Calculated properties

We ran r2SCAN meta-GGA on AuAgPt6B2 in P6/mmm and found that its distance to the convex hull is 24 meV per atom, its atomisation energy per atom is 5.49 eV atom⁻¹, its Fermi-level density of states is 0.35 per eV per atom, its Sommerfeld parameter γ from the bare DOS at E_F is 8.2 mJ/(mol K²), its ρ is 16.95 g/cm^3 and its SOC-corrected formation energy is -0.182 eV atom⁻¹.
We ran r2SCAN meta-GGA on CuRhNi2 in P4/mmm and found that its distance to the convex hull is 41 meV per atom, its atomisation energy per atom is 4.62 eV atom⁻¹, its Fermi-level density of states is 0.62 per eV per atom, its Sommerfeld parameter γ from the bare DOS at E_F is 5.80 mJ/(mol K²) and its ρ is 10.07 g/cm^3.
When AlCu3 in P6_3/mmc is calculated with r2SCAN meta-GGA, the distance to the convex hull is 0.0 meV per atom, the atomisation energy per atom is 4.02 eV atom⁻¹, the Fermi-level density of states is 0.30 per eV per atom, the Sommerfeld parameter γ from the bare DOS at E_F is 2.84 mJ/(mol K²) and the ρ is 7.49 g/cm^3.
When PtIr2RuLa8 in P2/m is calculated with r2SCAN meta-GGA, the distance to the convex hull is 27 meV per atom, the atomisation energy per atom is 5.43 eV atom⁻¹, the Fermi-level density of states is 0.81 per eV per atom, the Sommerfeld parameter γ from the bare DOS at E_F is 22.9 mJ/(mol K²), the ρ is 7.36 g/cm^3 and the SOC-corrected formation energy is -0.606 eV atom⁻¹.
When In2Pd8As in Immm is calculated with r2SCAN meta-GGA, the distance to the convex hull is 70 meV per atom, the atomisation energy per atom is 4.13 eV atom⁻¹, the Fermi-level density of states is 0.41 per eV per atom, the Sommerfeld parameter γ from the bare DOS at E_F is 10.7 mJ/(mol K²) and the ρ is 10.74 g/cm^3.
When AlZn3Au4Y2 in P-4m2 is calculated with r2SCAN meta-GGA, the distance to the convex hull is 56 meV per atom, the atomisation energy per atom is 3.60 eV atom⁻¹, the Fermi-level density of states is 0.47 per eV per atom, the Sommerfeld parameter γ from the bare DOS at E_F is 11.0 mJ/(mol K²), the ρ is 10.2 g/cm^3 and the SOC-corrected formation energy is -0.627 eV atom⁻¹.
We ran r2SCAN meta-GGA on NiLa5 in Cm and found that its distance to the convex hull is 59 meV per atom, its atomisation energy per atom is 4.10 eV atom⁻¹, its Fermi-level density of states is 1.00 per eV per atom, its Sommerfeld parameter γ from the bare DOS at E_F is 14.10 mJ/(mol K²) and its ρ is 6.22 g/cm^3.
When PuNi2O6 in Pnnm is calculated with r2SCAN+U, the distance to the convex hull is 127 meV per atom, the Fermi-level density of states is 0.30 per eV per atom, the Sommerfeld parameter γ from the bare DOS at E_F is 6.39 mJ/(mol K²), the ρ is 7.48 g/cm^3 and the SOC-corrected formation energy is -1.727 eV atom⁻¹.
When MgAu6Bi in P4/mmm is calculated with r2SCAN meta-GGA, the distance to the convex hull is 81 meV per atom, the atomisation energy per atom is 3.20 eV atom⁻¹, the Fermi-level density of states is 0.35 per eV per atom, the Sommerfeld parameter γ from the bare DOS at E_F is 6.56 mJ/(mol K²), the ρ is 15.44 g/cm^3 and the SOC-corrected formation energy is -0.108 eV atom⁻¹.
When Al3Au8 in R-3c is calculated with r2SCAN meta-GGA, the distance to the convex hull is 0.0 meV per atom, the atomisation energy per atom is 3.74 eV atom⁻¹, the Fermi-level density of states is 0.17 per eV per atom, the Sommerfeld parameter γ from the bare DOS at E_F is 4.3 mJ/(mol K²), the ρ is 14.93 g/cm^3 and the SOC-corrected formation energy is -0.287 eV atom⁻¹.
When InNi5Ce in P6_3/mmc is calculated with r2SCAN meta-GGA, the distance to the convex hull is 0.0 meV per atom, the atomisation energy per atom is 4.54 eV atom⁻¹, the Fermi-level density of states is 0.93 per eV per atom, the Sommerfeld parameter γ from the bare DOS at E_F is 15.40 mJ/(mol K²) and the ρ is 9.12 g/cm^3.
We ran r2SCAN+rVV10 on AgPdBaSb2 in P4/nmm and found that its distance to the convex hull is 0.0 meV per atom, its atomisation energy per atom is 3.85 eV atom⁻¹, its Fermi-level density of states is 0.32 per eV per atom, its Sommerfeld parameter γ from the bare DOS at E_F is 3.80 mJ/(mol K²), its ρ is 7.82 g/cm^3 and its SOC-corrected formation energy is -0.762 eV atom⁻¹.
We ran r2SCAN meta-GGA on Bi2AuMg6 in P-62m and found that its distance to the convex hull is 15 meV per atom, its atomisation energy per atom is 2.39 eV atom⁻¹, its Fermi-level density of states is 0.18 per eV per atom, its Sommerfeld parameter γ from the bare DOS at E_F is 3.87 mJ/(mol K²), its ρ is 6.01 g/cm^3 and its SOC-corrected formation energy is -0.355 eV atom⁻¹.
We ran r2SCAN meta-GGA on Ti6Si2B in P-62m and found that its distance to the convex hull is 0.0 meV per atom, its atomisation energy per atom is 5.54 eV atom⁻¹, its Fermi-level density of states is 0.52 per eV per atom, its Sommerfeld parameter γ from the bare DOS at E_F is 10.89 mJ/(mol K²) and its ρ is 4.48 g/cm^3.
We ran r2SCAN+rVV10 on RhLiKCl6 in P312 and found that its distance to the convex hull is 72 meV per atom, its atomisation energy per atom is 3.17 eV atom⁻¹, its Fermi-level density of states is 0.37 per eV per atom, its Sommerfeld parameter γ from the bare DOS at E_F is 7.92 mJ/(mol K²) and its ρ is 2.60 g/cm^3.
We ran r2SCAN meta-GGA on IrNi4Ti in F-43m and found that its distance to the convex hull is 82 meV per atom, its atomisation energy per atom is 5.38 eV atom⁻¹, its Fermi-level density of states is 0.72 per eV per atom, its Sommerfeld parameter γ from the bare DOS at E_F is 10.14 mJ/(mol K²), its ρ is 11.13 g/cm^3 and its SOC-corrected formation energy is -0.314 eV atom⁻¹.
When PtIr2Fe3 in P4/mmm is calculated with r2SCAN meta-GGA, the distance to the convex hull is 0.0 meV per atom, the atomisation energy per atom is 5.91 eV atom⁻¹, the Fermi-level density of states is 0.55 per eV per atom, the Sommerfeld parameter γ from the bare DOS at E_F is 7.74 mJ/(mol K²), the ρ is 15.29 g/cm^3 and the SOC-corrected formation energy is -0.247 eV atom⁻¹.
We ran r2SCAN meta-GGA on Ti4GaC2S in P-6m2 and found that its distance to the convex hull is 7 meV per atom, its atomisation energy per atom is 6.10 eV atom⁻¹, its Fermi-level density of states is 0.27 per eV per atom, its Sommerfeld parameter γ from the bare DOS at E_F is 5.04 mJ/(mol K²) and its ρ is 5.04 g/cm^3.
When GaZn11La in C2/m is calculated with r2SCAN meta-GGA, the distance to the convex hull is 57 meV per atom, the atomisation energy per atom is 1.97 eV atom⁻¹, the Fermi-level density of states is 0.23 per eV per atom, the Sommerfeld parameter γ from the bare DOS at E_F is 7.0 mJ/(mol K²) and the ρ is 7.45 g/cm^3.
When Chevrel Mo6LiS8 is calculated with r2SCAN meta-GGA, the distance to the convex hull is 28 meV per atom, the atomisation energy per atom is 4.82 eV atom⁻¹, the Fermi-level density of states is 0.52 per eV per atom, the Sommerfeld parameter γ from the bare DOS at E_F is 18.4 mJ/(mol K²) and the ρ is 5.10 g/cm^3.
When Ni5GeSb in P4/mmm is calculated with r2SCAN meta-GGA, the distance to the convex hull is 59 meV per atom, the atomisation energy per atom is 4.39 eV atom⁻¹, the Fermi-level density of states is 0.55 per eV per atom, the Sommerfeld parameter γ from the bare DOS at E_F is 9.03 mJ/(mol K²), the ρ is 8.95 g/cm^3 and the SOC-corrected formation energy is -0.152 eV atom⁻¹.
When Ta4BTe8 in Pbam is calculated with r2SCAN+rVV10, the distance to the convex hull is 0.0 meV per atom, the atomisation energy per atom is 5.07 eV atom⁻¹, the Fermi-level density of states is 0.25 per eV per atom, the Sommerfeld parameter γ from the bare DOS at E_F is 7.5 mJ/(mol K²), the ρ is 8.53 g/cm^3 and the SOC-corrected formation energy is -0.473 eV atom⁻¹.
We ran r2SCAN meta-GGA on Zn2Au3Nb in P4/mmm and found that its distance to the convex hull is 10 meV per atom, its atomisation energy per atom is 3.48 eV atom⁻¹, its Fermi-level density of states is 0.37 per eV per atom, its Sommerfeld parameter γ from the bare DOS at E_F is 5.22 mJ/(mol K²), its ρ is 13.88 g/cm^3 and its SOC-corrected formation energy is -0.223 eV atom⁻¹.
We ran r2SCAN meta-GGA on Mn4GeSe8 in R-3m and found that its distance to the convex hull is 57 meV per atom, its atomisation energy per atom is 3.46 eV atom⁻¹, its Fermi-level density of states is 0.38 per eV per atom, its Sommerfeld parameter γ from the bare DOS at E_F is 11.6 mJ/(mol K²) and its ρ is 5.26 g/cm^3.